Simulation summary

tetragonal InGaSb2(112) [zincblende (110)]/cubic HfO2(110)
functional: r²SCAN+rVV10 with HSE06 band edges
valence offset (film less substrate): 3.90 eV
conduction offset (film less substrate): -1.42 eV